First-principles data

Task: estimate the r²SCAN+U result for CoWBO6 in P212121.
Answer: calculated density 5.71 g/cm3

When Ag4HgGe2S7 (Cc) is measured, the density is 5.321 g/cm³ (monoclinic, calculated from X-ray cell).
Task: estimate the r²SCAN result for Ag4HgGe2S7 in Cc.
Answer: calculated density 5.24 g/cm3, formation energy ΔE_cp relative to the most competing phases 0 meV/atom and cohesion energy 3.17 eV atom⁻¹